First-principles data

| crystal | space group | system | functional | remark | defect formation enthalpy with the Fermi energy at midgap [eV] |
|---|---|---|---|---|---|
| clinoenstatite (MgSiO₃) | P2₁/c, monoclinic | Va_Si defect, site 4e at 0.46 0.16 0.25, in the growth that favours it most | r²SCAN with HSE06 band edges | further charges may be stable | 4.90 |